DFT results

With LAK, we obtain for L12 TiPd3 in Pm-3m a volume of the conventional unit cell (Z = 1) of 62.98 Å³.